At the GAM level, HfAu4Zn in C2/m shows a unit cell volume of 220.5 Å³ and a number of atoms in the cell of 12.

According to PET-OMat-S (machine-learned potential), V4GaGe (vanadium gallium germanide) in P4/mmm has a volume of the conventional unit cell (Z = 1) of 83.36 Å³.

According to PBEsol, VTi2CN2 in Cm has a unit cell volume (Z = 2) of 113.0 Å³.

According to PBEsol, ZrSnSi2O8 in Pm has a cell volume V (12 atoms) of 203.4 Å³.

According to r2SCAN+rVV10, GeS2F12 in Pnnm has a unit cell volume of 416.7 Å³ and a number of atoms in the cell of 30.

According to r2SCAN, tantalum phosphide in I4_1md has a unit-cell volume (8 atoms) of 125.8 Å³.

At the HSE06 level, Ba2GeSe2S2 in P2_1/m shows a unit cell volume (14 atoms) of 418.4 Å³ and a volume per atom of 29.89 Å³.

At the r2SCAN level, YBiO5Te in Cm shows a cell volume V of 245.1 Å³ and a number of formula units Z of 2.

According to r2SCAN+rVV10, MgCd3Se4 (magnesium cadmium selenide) in Pmn2_1 has a unit cell volume of 444.5 Å³ and a number of atoms in the cell of 16.

According to r2SCAN, CuRhF6 (copper rhodium fluoride) in P-31c has a unit-cell volume (16 atoms) of 179.5 Å³.

According to PBE, L11 CoPt (remark: not the ground state) has a unit cell volume (hexagonal axes, Z = 3) of 81.45 Å³ and a volume per atom of 13.58 Å³.

According to PET-OMAD-S (machine-learned potential), BaSnS2 (barium tin sulfide) in Pm has a unit cell volume of 108.1 Å³ and a number of formula units Z of 1.

According to r2SCAN, Pb6S2TeSe3 in C2 has a volume of the conventional unit cell (Z = 2) of 706.6 Å³.

According to PBE+D3(BJ), HfTi3S8 (hafnium titanium sulfide) in P-3m1 has a cell volume V of 226.1 Å³ and a number of formula units Z of 1.

According to rev-vdW-DF2, W2STe3 in P3m1 has a volume of the unit cell (6 atoms) of 140.0 Å³.

According to r2SCAN, MnFePt2Ni4 intermetallic in C222 has a unit cell volume of 199.1 Å³ and a number of formula units Z of 2.